First-principles data

At the r2SCAN+rVV10 with HSE06 band edges level, As vacancy in BaSr2As2 (space group P-3m1) (in the growth that favours it most) (remark: further charges may be stable) shows a formation energy in the +2 charge state with the Fermi level at the valence band maximum of -0.93 eV and a formation energy in the +1 charge state with the Fermi level at the valence band maximum of 0.05 eV. At the r2SCAN with HSE06 band edges level, La at the Hg position (LaHg) in wurtzite-stannite Cu₂HgS₄Si (growth conditions giving the lowest defect formation energy) (remark: further charges may be stable) shows a formation energy in the +1 charge state with the Fermi level at the valence band maximum of 0.63 eV and a formation energy in the -1 charge state with the Fermi level at the valence band maximum of 3.67 eV. According to r2SCAN with HSE06 band edges, F on S's site in CaB4S7 (space group Pmn21) (site 4b at 0.12 0.33 0.47, in the growth that favours it most) has a formation energy in the +1 charge state with the Fermi level at the valence band maximum of -0.42 eV, a formation energy in the 0 charge state with the Fermi level at the valence band maximum of 2.37 eV and a formation energy in the -1 charge state with the Fermi level at the valence band maximum of 5.38 eV. At the r2SCAN with HSE06 band edges level, Li at the Cd position (LiCd) in CdCsH₅Rb₂ (space group I4/mcm, tetragonal) (in equilibrium with the competing phases the host would decompose into) (remark: further charges may be stable) shows a formation energy in the +1 charge state with the Fermi level at the valence band maximum of -0.15 eV and a formation energy in the -1 charge state with the Fermi level at the valence band maximum of 2.84 eV. According to r2SCAN with HSE06 band edges, Li at the Ca position (LiCa) in Ca₅S₆Sr (space group C2/m, monoclinic) (4g position, fractional coordinates 0, 0.33, 0, growth environment where the defect forms most readily) has a formation energy in the +1 charge state with the Fermi level at the valence band maximum of 1.29 eV, a formation energy in the 0 charge state with the Fermi level at the valence band maximum of 1.43 eV and a formation energy in the -1 charge state with the Fermi level at the valence band maximum of 1.89 eV. At the r2SCAN with HSE06 band edges level, the H interstitial (Hᵢ) in karrooite (MgO₅Ti₂) (space group Cmcm, orthorhombic) (growth conditions giving the lowest defect formation energy) (remark: further charges may be stable) shows a formation energy in the +1 charge state with the Fermi level at the valence band maximum of -2.34 eV, a formation energy in the 0 charge state with the Fermi level at the valence band maximum of 1.51 eV and a formation energy in the -1 charge state with the Fermi level at the valence band maximum of 6.31 eV. According to r2SCAN with HSE06 band edges, a S antisite on the O site (SO) in Bi₂O₂S₃Sr₂ (space group C2/m, monoclinic) (growth conditions giving the lowest defect formation energy) (remark: further charges may be stable) has a formation energy in the -2 charge state with the Fermi level at the valence band maximum of 5.11 eV. At the r2SCAN with HSE06 band edges level, K at the Ba position (KBa) in Ba₂Bi₂O₇ (space group Imma, orthorhombic) (4c site (0.25, 0.25, 0.25), in equilibrium with the host's decomposition products) (remark: further charges may be stable) shows a formation energy in the +1 charge state with the Fermi level at the valence band maximum of 1.07 eV and a formation energy in the -1 charge state with the Fermi level at the valence band maximum of 2.24 eV. According to r2SCAN with HSE06 band edges, a Br antisite on the O site (BrO) in Bi₂BrNdO₄ (space group P4/mmm, tetragonal) (growth conditions giving the lowest defect formation energy) (remark: further charges may be stable) has a formation energy in the +1 charge state with the Fermi level at the valence band maximum of 0.73 eV and a formation energy in the 0 charge state with the Fermi level at the valence band maximum of 2.87 eV. According to r2SCAN with HSE06 band edges, a vacant Ga site (VGa) in Ga₂InN₃ (space group Cmc2₁, orthorhombic) (in equilibrium with the competing phases the host would decompose into) (remark: further charges may be stable) has a formation energy in the -3 charge state with the Fermi level at the valence band maximum of 11.80 eV. At the r2SCAN+rVV10 with HSE06 band edges level, C on As's site in HgIn4As4Se (space group R3m) (site 3a at 0 0 0.25, in the growth that favours it most) shows a formation energy in the +1 charge state with the Fermi level at the valence band maximum of 3.95 eV, a formation energy in the 0 charge state with the Fermi level at the valence band maximum of 3.39 eV and a formation energy in the -1 charge state with the Fermi level at the valence band maximum of 3.42 eV. According to r2SCAN with HSE06 band edges, a vacant S site (VS) in olivine-type Ca₂S₄Si (8d site (0.17, 0.54, 0.27), growth conditions most favorable to the defect) (remark: further charges may be stable) has a formation energy in the +2 charge state with the Fermi level at the valence band maximum of -1.15 eV, a formation energy in the +1 charge state with the Fermi level at the valence band maximum of 0.35 eV and a formation energy in the 0 charge state with the Fermi level at the valence band maximum of 2.19 eV. At the r2SCAN with HSE06 band edges level, C at the O position (CO) in Cd₂O₁₇P₆ (space group P2₁/c, monoclinic) (Wyck. 2a, frac. coords. 0 0 0, most defect-favoring growth limit) (remark: By its imaginary polar vibration the perfect crystal would distort at 0 K, and these numbers are for the undistorted form) shows a formation energy in the +1 charge state with the Fermi level at the valence band maximum of 1.96 eV, a formation energy in the 0 charge state with the Fermi level at the valence band maximum of 3.89 eV, a formation energy in the -1 charge state with the Fermi level at the valence band maximum of 7.46 eV and a formation energy in the -2 charge state with the Fermi level at the valence band maximum of 12.42 eV. According to r2SCAN with HSE06 band edges, the Li interstitial (Liᵢ) in O₃W (space group P-42₁m, tetragonal) (growth conditions giving the lowest defect formation energy) (remark: The perfect crystal gains by a distortion that a defect or a carrier set off in another calculation, so it is probably unstable at 0 K, and these numbers are for the undistorted form) has a formation energy in the +1 charge state with the Fermi level at the valence band maximum of -2.29 eV and a formation energy in the 0 charge state with the Fermi level at the valence band maximum of 0.17 eV. At the r2SCAN with HSE06 band edges level, Be at the Al position (BeAl) in AlF₅Sr (space group P2₁/c, monoclinic) (4e position (0.3, 0.21, 0.66), grown under conditions most conducive to this defect) shows a formation energy in the +2 charge state with the Fermi level at the valence band maximum of 2.00 eV, a formation energy in the +1 charge state with the Fermi level at the valence band maximum of 1.41 eV, a formation energy in the 0 charge state with the Fermi level at the valence band maximum of 2.62 eV and a formation energy in the -1 charge state with the Fermi level at the valence band maximum of 4.47 eV. At the r2SCAN with HSE06 band edges level, a vacant O site (VO) in alpha-Bi₂Mo₃O₁₂ (4e position (0.3, 0.03, 0.91), grown under conditions most conducive to this defect) (remark: further charges may be stable) shows a formation energy in the +2 charge state with the Fermi level at the valence band maximum of -3.26 eV and a formation energy in the +1 charge state with the Fermi level at the valence band maximum of -1.13 eV.